Computed values

We ran TM on AgPt3Cu2Al3 (Pmm2) and found that its DOS within ~0.2 eV of E_F is 0.413 states/eV per atom. We ran BEEF-vdW on La2Ni4InSi3 (P-4m2) (under uniaxial strain of -3% in the [100] direction) and found that its DOS within ~0.2 eV of E_F is 0.715 states/eV per atom, its energy relative to the unstrained structure is 5.475 meV per atom and its uniaxial tensile stress (negative in compression) is -3.135 GPa. When TiRh4Al5 (P4/mmm) is calculated with r2SCAN+SOC, the DOS within ~0.2 eV of E_F is 0.317 states/eV per atom. We ran optB86b-vdW on Ba3Mg2Zn (P4/mmm) and found that its DOS within ~0.2 eV of E_F is 0.871 states/eV per atom. We ran HSE06 on a (100) film of TiVAl2 (about 8 Å thick ({110} on the underlying tetragonal axes)) and found that its DOS within ~0.2 eV of E_F is 0.522 states/eV per atom. We ran r2SCAN+D3(BJ) on NaOsOBr4 (C2/m) (remark: doubtful: the average over energy may be far from the value at the Fermi level itself, and can even change the other way) and found that its DOS within ~0.2 eV of E_F is 0.833 states/eV per atom. When TiWSSe3 (P3m1) is calculated with LDA, the DOS within ~0.2 eV of E_F is 0.342 states/eV per atom. We ran PBEsol on BaAg2Sn2 (I4/mmm) and found that its DOS within ~0.2 eV of E_F is 0.359 states/eV per atom.